{"compound": "amorphous Nb28.57O71.43", "system": "O monovacancy (V_O), ⟨…⟩ over sites", "method": "hybrid DFT (HSE06)", "remark": "this method missed its lab check; a learned potential made the glass; only 1 of 6 sites gave a value", "E_t − E_V, vertical transition -2 → -1 [eV]": 3.41, "E_C − E_t, vertical transition -2 → -1 [eV]": 0.89}
{"compound": "orthorhombic yttrium cobalt silicide (Y3Co3Si7)", "space_group": "Amm2", "method": "DFT (r2SCAN)", "plasma energy [eV]": 3.43, "v_F,rms [×10⁵ m/s]": 4.07, "ρ_0 × λ [×10⁻¹⁶ Ω m²]": 18.0, "minimum plasma energy ħω_p [eV]": 2.04, "maximum plasma frequency [eV]": 4.05, "ρλ along the most favorable axis [×10⁻¹⁶ Ω m²]": 13.2}
{"compound": "monoclinic K3GeSe3", "space_group": "C2/m", "system": "T/K = 300", "method": "r²SCAN+rVV10", "κ_L along a [W/m·K]": 0.58, "κ_L,b [W/m·K]": 0.49, "lattice part of the thermal conductivity along c [W/m·K]": 0.55}
{"compound": "rhombohedral AgSbS3", "space_group": "R-3", "method": "r²SCAN+rVV10", "11 component of the elastic stiffness tensor in Voigt notation [GPa]": 141, "12 component of the elastic stiffness tensor in Voigt notation [GPa]": 57.6, "13 component of the elastic stiffness tensor in Voigt notation [GPa]": 17.0, "33 component of the elastic stiffness tensor in Voigt notation [GPa]": 41.6, "44 component of the elastic stiffness tensor in Voigt notation [GPa]": 5.8, "14 component of the elastic stiffness tensor in Voigt notation [GPa]": 0.1}